At the PET-OMAD-S (machine-learned potential) level, Si2GeSn (space group P3m1) shows a unit cell volume of 95.92 Å³ and a number of formula units Z of 1.

At the r2SCAN+U level, AlFeCoO4 (space group Imma) shows a volume of the unit cell of 284.2 Å³, a number of formula units Z of 4 and a volume per atom of 10.15 Å³.

At the DFT-r2SCAN level, BiSc3S2 (space group Immm) shows a cell volume V (12 atoms) of 250.9 Å³ and a volume per atom of 20.91 Å³.

According to DFT-r2SCAN, PaGeSe (space group I4/mmm) has a conventional cell volume of 265.6 Å³ and a number of formula units Z of 4.

According to DFT-PBEsol, Cu2Al7 (space group P-31m) has a cell volume V (Z = 1) of 134.1 Å³.

According to DFT-r2SCAN, Ni2BaTe2 (space group I4/mmm) has a unit cell volume (10 atoms) of 238.3 Å³.

At the r2SCAN+rVV10 level, C14H12BF2NO2 (space group Cc) shows a volume of the conventional unit cell (128 atoms) of 1204 Å³ and a volume per atom of 9.410 Å³.

According to PET-OMat-S (machine-learned potential), SnAgNi2 (space group Fm-3m) has a volume of the unit cell of 235.3 Å³ and a number of atoms in the cell of 16.

According to LDA+U, ZrTi2O6 (space group Cm) has a volume of the unit cell (Z = 2) of 206.0 Å³.

At the MS0 level, ordered K0.75Rb0.25ClF (space group Amm2) shows a unit-cell volume of 552.6 Å³ and a number of atoms in the cell of 24.

According to DFT-r2SCAN, AcBr2I (space group Cmcm) has a unit cell volume (Z = 4) of 558.4 Å³.

At the DFT-r2SCAN level, MgRhGa2 (space group Fm-3m) shows a volume of the conventional unit cell (16 atoms) of 238.7 Å³.